crystal & symmetry & theory & result \\
\hline
Lu$_2$Se$_3$ (lutetium sesquiselenide) & C2/m, No. 12 & optB86b-vdW & unit cell volume 529.0 Å³; number of formula units Z 4 \\
NiLaGe$_2$ & Pnma, No. 62 & GGA-PBEsol & unit cell volume 304.0 Å³; number of atoms in the cell 16; volume per atom 19.00 Å³ \\